Q: What does LDA give for Pb4S3Se [R3m] (remark: doubtful: the cells may differ in a second way, such as a distortion that only some of them made, so their differences needn't come from the stated change)?
A: The calculated energy band gap is 1.3 eV.